Simulation summary

ordered Hf0.25Ti0.75N in Pm-3m; PBEsol with spin–orbit coupling; temperature coefficient of resistivity at room temperature: 0.42 % per K; electrical resistivity at 77 K: 1.6 μΩ cm; lowest 8 nm nanowire resistivity among the three axes at room temperature: 22 μΩ cm; current-weighted electron mean free path at room temperature: 3.7 nm; transport relaxation time τtr (Drude model, 300 K): 4.7 fs; electronic heat conductivity λe at room temperature by the Wiedemann–Franz–Lorenz law: 42 W m⁻¹ K⁻¹
GeSi2O6 in C2/c, fluorine substitutional on oxygen, site 8f at 0.11 0.12 0.55; r2SCAN with HSE06 band edges; spectral width of the emission at room temperature (h⁺ capture, initial q = 0): 0.97 eV
Ba2SrTeO6 in R-3, Sr on Ba's site, in the growth that favours it most; r2SCAN with HSE06 band edges (remark: further charges may be stable); formation energy (EF = Eg/2): 0.18 eV
beta1-NiZn in P4/mmm; r2SCAN with spin–orbit coupling (remark: The undoped crystal's own electrons and holes change the coefficient by 10 μV/K or more up to 10²¹ per cm³ at 300 K, up to 10²¹ at 600 K and up to 10²¹ at 900 K, and the second set's often at heavier doping and lower temperature too. Those values, of which some even have their sign reversed, hang on the overlap, and on giving electrons and holes the same relaxation time); Seebeck coefficient S of the undoped material at room temperature: -3 uV/K; Seebeck coefficient S of the undoped material at 600 K: -7 uV/K; Seebeck coefficient S of the undoped material at 900 K: -10 uV/K
BaSrAuN in Cmcm, p-type transport; r2SCAN with spin–orbit coupling (remark: The undoped crystal's own electrons and holes change the coefficient by 10 μV/K or more up to 10¹⁹ per cm³ at 300 K, up to 10²⁰ at 600 K and up to 10²¹ at 900 K, and the second set's often at heavier doping and lower temperature too. Those values, of which some even have their sign reversed, hang on the gap, and on giving electrons and holes the same relaxation time. r2SCAN usually makes a gap too narrow); maximum S²σ/τ at room temperature: 9.8 ×10¹⁰ W/(m K² s); maximum S²σ/τ at 600 K: 16 ×10¹⁰ W/(m K² s); maximum S²σ/τ at 900 K: 24 ×10¹⁰ W/(m K² s)
Cs2LiScAs2 in Ibam; r2SCAN+rVV10; conduction-band effective mass: 0.66 mₑ
Ge9C in Cm, (010) facet, 5.8 Å film; r²SCAN; density of electronic states g(E) within roughly 0.2 eV on either side of the Fermi level: 0.311 states/eV per atom
K2WO2F4 in C2/m; r²SCAN; occupation n_2p per F atom: 5.6; barycentre of the filled part of the F 2p band referenced to the valence band edge Ev: -4.21 eV
CaCrP2O7 in P-1; r2SCAN+U; effective mass of electrons at an angle of 16° to the crystallographic a axis: 1.5 mₑ; electron effective mass at 24° from the b axis: 2.0 mₑ; electron effective mass at 3° from the normal to the ab plane: 35 mₑ
YMnGeO5 in P-1; HSE; magnitude of the largest Mn magnetic moment within atomic spheres: 3.29 μ_B
monoclinic Ga2O3, complex of a fluorine substitutional on oxygen and a chlorine substitutional on oxygen; PBE0 (remark: the host may rearrange around Cl_O–F_O(0); at or just beyond a band edge in HSE06); ε(0/+2) − Ev: 4.70 eV; Ec − ε(0/+2): 0.21 eV
Co3NiSi4 in P21; r²SCAN; cell volume per atom: 10.6 Å³ per atom
alpha-quartz SiO2 in P3221, Ga on Si's site next to Zr on Si's site; PBE0; acceptor ionization energy (−1/0): 2.05 eV
IrOs2O6 in P42/mnm; r²SCAN; shear modulus: 104 GPa; elastic modulus (E): 280 GPa
Pt2B(0001) on top of Mg2Si(111); r2SCAN+rVV10 with HSE06 band edges (remark: this method failed a lab check: a barrier's change between two metals on one substrate); n-type Schottky barrier height: 0.05 eV; p-type Schottky barrier height: 0.49 eV
oP10-FeB4, +2% uniaxial strain along [010]; r²SCAN; largest Fe–ligand distance in the first coordination shell: 2.223 Å; average strain perpendicular to the loading direction: -0.509 %
Y3Ni2Ga7 in Cmmm; r²SCAN; occupation n_4p per Ga atom: 2.2; gallium 4p band centre (filled states only, Fermi level at zero): -2.89 eV
Se in C2/m; MS1; computed bandgap energy: 0.00 eV [expt.: Se (P3121): band gap 1.81 eV]
La2Rh4NiPdB2 in I4/mmm, -1.5% uniaxial strain along [001]; SCAN+rVV10; density of electronic states g(E) within roughly 0.2 eV on either side of the Fermi level: 0.147 states/eV per atom
La13Gd3O24 in C2; r²SCAN; magnetic moment: 0.17 Bohr magnetons per atom
TaNb2Ru5 in Pbam; r²SCAN; average Bader charge of Ta: 1.32 e; average Bader charge of Nb: 1.33 e; average Bader charge of Ru: -0.80 e
ordered Ba2Sr0.75Ca0.25WO6 in P-1; r²SCAN; crystallographic density Dx: 6.71 g/cm^3
Sr2PdAg3Ga4 in P-4m2; r²SCAN; magnitude of CQ(Pd): 65.2 MHz; highest Pd NQR frequency: 19.6 MHz
C9H11ClN2O in P-1; r2SCAN+rVV10; elastic constant C11: 16.9 GPa; elastic constant C12: 10.2 GPa; elastic constant C13: 8.0 GPa; elastic constant C22: 27.0 GPa; elastic constant C23: 12.3 GPa; elastic constant C33: 24.0 GPa